Calculated properties

Hg2In2Sr (I4/mmm, #139) was studied in PBEsol, where its lowest zone-centre optic mode frequency (negative when imaginary) equals 33.91 cm^-1.

Within HSE06, a vacancy–In defect pair (V_Ga–In_Ga) in AsGa (remark: In_Ga–v_Ga can rearrange into a lower defect) is found to have a total magnetization for charge state q = -2 of 1 μB and a total magnetization for charge state q = -3 of 0 μB.